Computed values

Co<sub>3</sub>NiAg<sub>2</sub>Al<sub>6</sub> intermetallic (I4mm, #107) by PBEsol → unit cell volume 309.5 Å³, number of formula units Z 2
cubic Laves phase Cr<sub>2</sub>Nb by LDA → cell volume V (24 atoms) 316.6 Å³, volume per atom 13.19 Å³
Cu<sub>2</sub>SSeSr<sub>2</sub>Te<sub>4</sub>Y<sub>2</sub> (Amm2, #38) by MACE-MPA-0 (machine-learned potential) → cell volume V 657.4 Å³, number of formula units Z 2
Al<sub>2</sub>Nb<sub>6</sub>O<sub>11</sub> (aluminum niobium oxide) (P-3m1, #164) by HSE06 → unit cell volume 220.0 Å³, number of formula units Z 1, volume per atom 11.58 Å³